| formula | space group | theory | result |
|---|---|---|---|
| LaTaON2 | P21/c | r2SCAN + SOC | energy separation of the spin-split valence bands 0.00 meV; α (VB spin splitting) 0.00 eV Å; conduction-band spin splitting Δ_c 0.00 meV; SOC-induced spin-splitting parameter α (conduction band) 0.00 eV Å |
| orthorhombic perovskite ScAlO₃ | - | PBE0 | ε_∞ 3.86; min ω_opt(Γ) 147 cm^-1; top of the phonon spectrum at Γ with the LO–TO correction applied 826 cm^-1 |
| cubic Nb₄Ga₂C | Fd3̄m | r2SCAN | formation energy from the elements -0.49 eV/atom |
| cubic Ti₃SiN₄ | Pm3̄m | r2SCAN | mean Bader atomic volume of titanium 7.7 Å^3; mean Bader atomic volume of silicon 6.6 Å^3; mean Bader atomic volume of nitrogen 11.5 Å^3 |